formula  space group  case  functional  result
Ca3NbAs3O  Pnma  -  r²SCAN shifted to the HSE06 gap  calculated energy difference ΔE (absorption onset minus band gap) 0.08 eV; photon energy at which the direct absorption coefficient reaches 10 μm⁻¹ 2.11 eV; direct absorption coefficient at 589 nm 9.4 per μm; photovoltaic efficiency limit of a 0.5 μm film from direct optical transitions 24.4 %
C11H16Cl2N2O2Zn  P-1  -  r²SCAN+rVV10  ΔE_f -0.33 eV/atom
La5GaAl2  I4/mcm  -  r2SCAN  elastic constant C11 84.9 GPa; elastic constant C12 21.3 GPa; elastic constant C13 32.0 GPa; elastic constant C33 49.8 GPa; elastic constant C44 23.4 GPa; elastic constant C66 21.7 GPa
Y2Cu2O2SeS  P4mm  electron carriers  r²SCAN + SOC  Seebeck coefficient S at T = 300 K and doping concentration 1e+18 cm⁻³ -364 μV/K; Seebeck coefficient S at T = 300 K and doping concentration 1e+19 cm⁻³ -179 μV/K; Seebeck coefficient S at T = 300 K and doping concentration 1e+20 cm⁻³ -56 μV/K